| crystal | space group | theory | result |
|---|---|---|---|
| BaAs2F8 | No. 12 | rev-vdW-DF2 | cell volume 328.2 Å³; number of formula units Z 2 |
| HgCdTeSe | No. 160 | DFT-r2SCAN | unit cell volume (hexagonal axes) 387.0 Å³; number of formula units Z 3 |
| Cs3Ta2BiO9 | No. 164 | SCAN+rVV10 | cell volume V (Z = 1) 216.4 Å³ |
| LaCoH3 | No. 63 | DFT-PBEsol | volume of the conventional unit cell 211.6 Å³; number of atoms in the cell 20 |